Crystal  Symmetry  Method  Remark  Result
ThMn2B2C  I4/mmm  DFT-r2SCAN  -  unit cell volume 156.0 Å³; number of atoms in the cell 12
NiPtF6  P-31c  DFT-PBE  -  unit cell volume 196.3 Å³; number of atoms in the cell 16
Li2AgTaTe4  I222  r2SCAN+rVV10  -  volume of the unit cell (16 atoms) 473.8 Å³
V6Fe7  R-3m  DFT-r2SCAN  doubtful  unit cell volume (hexagonal axes) 478.0 Å³; number of atoms in the cell 39
Ti3In  Pm-3n  DFT (LDA)  -  volume of the conventional unit cell (Z = 2) 133.6 Å³
TiS2  Pca2_1  rMS-RPBEl  -  volume of the unit cell (Z = 4) 212.1 Å³
HfIrSi2  Pmn2_1  HSE12s  -  conventional cell volume (8 atoms) 120.6 Å³
Ga3NPSb  P3m1  MACE-MPA-0 (machine-learned potential)  -  volume of the conventional unit cell 121.0 Å³; number of formula units Z 1; volume per atom 20.17 Å³
Cd2SeS  P-4m2  PBE+D4  -  unit-cell volume 109.0 Å³; number of atoms in the cell 4
AuI  P4_2/ncm  r2SCANh  -  volume of the unit cell 281.3 Å³; number of atoms in the cell 8
MoMnIr2  P4/mmm  DFT-PBEsol  -  volume of the conventional unit cell (4 atoms) 54.38 Å³
LaRuSi3  Fmm2  DFT-r2SCAN  -  unit-cell volume 362.6 Å³; number of formula units Z 4